DFT results

Compound	Space group	Case	Functional	Isochoric heat capacity [MJ/(m³ K)]
CuVO4	Imma, orthorhombic	T/K = 600	r2SCAN+rVV10	3.54